| Crystal | Symmetry | Method | Remark | Result |
|---|---|---|---|---|
| Dy2 K2 Pa1 S6 | C2/m | r2SCAN+rVV10 | - | net magnetic moment excluding 4f moments 1 μB per formula unit; magnetisation excluding the 4f contribution 0.038 T |
| Cd1 Ho1 Ni4 | F-43m | r2SCAN | - | net magnetic moment excluding 4f moments 0.60 μB per formula unit; magnetisation excluding the 4f contribution 0.084 T; degree of spin polarisation at the Fermi energy in per cent (4f moments omitted) -24 |
| Pm3FeO6 | Cmc21 | r2SCAN+U | - | net magnetic moment excluding 4f moments 5 μB per formula unit; magnetisation excluding the 4f contribution 0.40 T |
| Br6 Cs1 Er1 Mn1 | P312 | r2SCAN+U+rVV10 | - | net magnetic moment excluding 4f moments 5 μB per formula unit; magnetisation excluding the 4f contribution 0.17 T |
| Na1 S6 Sm2 U1 | R3 | r2SCAN+rVV10 | - | net magnetic moment excluding 4f moments 0.00 μB per formula unit |
| In9 Pd4 Tb11 | Cmmm | r2SCAN | - | net magnetic moment excluding 4f moments 0.35 μB per formula unit; magnetisation excluding the 4f contribution 0.007 T; degree of spin polarisation at the Fermi energy in per cent (4f moments omitted) 4 |
| Er1 Pu1 Rb2 Te4 | P2/m | r2SCAN+rVV10 | - | net magnetic moment excluding 4f moments 0.00 μB per formula unit |
| Cl1 Cu1 Dy1 O6 Te2 | P21/c | r2SCAN | - | net magnetic moment excluding 4f moments 0.00 μB per formula unit |
| quadruple perovskite SmCu3Mn4O12 | - | r2SCAN+U | 4f levels left out | net magnetic moment excluding 4f moments 10.00 μB per formula unit; magnetisation excluding the 4f contribution 0.60 T; degree of spin polarisation at the Fermi energy in per cent (4f moments omitted) 100 |
| T′-phase neodymium cuprate | - | r2SCAN+U | - | net magnetic moment excluding 4f moments 0.00 μB per formula unit |
| Ba1 Dy1 Fe2 O5 | Pmma | r2SCAN+U | - | net magnetic moment excluding 4f moments 0.00 μB per formula unit |